Computed values

Compound	Symmetry	Method	Result
Ga2AlAg3S6	#159	PET-OMat-S (machine-learned potential)	conventional cell volume 463.3 Å³; number of formula units Z 2
Zr5TiN6	#123	PET-OMat-S (machine-learned potential)	cell volume 141.5 Å³; number of formula units Z 1; volume per atom 11.79 Å³
Hf2N2O	#139	OFR2	volume of the conventional unit cell 170.5 Å³; number of atoms in the cell 10
Al4In2BaSe8	#89	r²SCAN+rVV10	cell volume 399.9 Å³; number of atoms in the cell 15